Simulation summary

AgMg2AlTe4 (space group I-42m) by HSE06 → theoretical least direct gap 2.68 eV, theoretical band gap with spin-orbit coupling 2.45 eV, theoretical least direct gap with spin-orbit coupling 2.45 eV
BeB2C2 (space group Pmmn), neutral antisite B on the C sublattice (site 1 of 3), 40 atoms/cell by HSE06 → theoretical widest gap near the Fermi level 0.251 eV, theoretical gap between filled and empty levels 0.000 eV
Mo4CuGeC2 (space group P-6m2) by HSE12s → volume 13 Å³ per atom
In6GaSn5 (space group Immm) by r2SCAN → states at the Fermi level per eV per atom of its element (In 5s) 0.11, states at the Fermi level per eV per atom of its element (In 5p) 0.23, states at the Fermi level per eV per atom of its element (Ga 4s) 0.075, states at the Fermi level per eV per atom of its element (Ga 4p) 0.29, states at the Fermi level per eV per atom of its element (Sn 5s) 0.072, states at the Fermi level per eV per atom of its element (Sn 5p) 0.37
TlIn5S8 (space group Cm) by r2SCAN → electron mass (along b) 0.37 m_e, electron mass (at 2° from c) 0.59 m_e, electron mass (at 2° from the normal to the bc plane) 1.5 m_e
Cm2SiCl2 (space group P-3m1) by r2SCAN+rVV10 → volume 27 Å³ per atom
SrZn2As2(10-11)/SrP(10-10) heterostructure by r2SCAN+rVV10 with HSE06 band edges → valence offset (film less substrate) -0.0171 eV, conduction offset (film less substrate) -0.0655 eV
ScRu3Sn2 (space group P-3m1), neutral Sn vacancy (site 2 of 3), 36-atom cell, from the pure elements by PBEsol → formation energy 3.7 eV
Cd2SnGeP4 (space group I-4), n-type carriers by r2SCAN with spin–orbit coupling → highest power factor over relaxation time (with a coefficient of at least 100 microvolt per K, 300 K) 1.1 ×10¹⁰ W/(m K² s)
Na2Mg3(SO4)3(OH)2·4H2O (space group Cmc21) by r2SCAN → elastic constant (C11) 11.3 GPa, elastic constant (C12) 4.1 GPa, elastic constant (C13) 8.5 GPa, elastic constant (C22) 52.8 GPa, elastic constant (C23) 16.6 GPa, elastic constant (C33) 83.2 GPa
Ti3IrPtIn3 (space group P-6), 193Ir Mössbauer spectrum by r2SCAN → isomer shift against Ir metal (Ir) 1.51 mm/s
K2RhN2 (space group P-3m1) by r2SCAN → width of hyperbolic range 1.82 eV, mean interband ε2 from 800 to 2500 nm 0.02
Mg4Rh2In3 (space group C2/m) by r2SCAN → shear modulus 32.5 GPa, Young's modulus 84.4 GPa, Poisson ratio 0.30, density 6.09 g/cm³, hydrostatic bulk modulus 64.5 GPa, universal anisotropy index 1.3
ZrTaSn (space group I4/mmm) by r2SCAN → unscreened plasma energy of free electrons 3.76 eV, least unscreened plasma energy over polarisations 3.42 eV, lowest plasmon 16.93 eV, plasmonic quality −ε1/ε2 at 633 nm 0.02, sunlight absorbed by an opaque piece 45 %, daylight through a 10 nm film 25 %
Mn2ZrF8 (space group I-4) by r2SCAN+U shifted to the HSE06 gap → refractive index at long wavelengths 1.56, electronic permittivity 2.44, refractive index at 589 nm 1.58, birefringence at long wavelengths 0.007, birefringence at 589 nm 0.008, Abbe number 67
CdTh(AsO4)2 (space group I-4m2) by r2SCAN → field gradient Vzz (Cd) 0.63 ×10²¹ V/m², field gradient's asymmetry (Cd) 0.00, field gradient Vzz (Th) -12.5 ×10²¹ V/m², field gradient's asymmetry (Th) 0.00, quadrupole coupling size (Th) 936 MHz, highest NQR line (Th) 281 MHz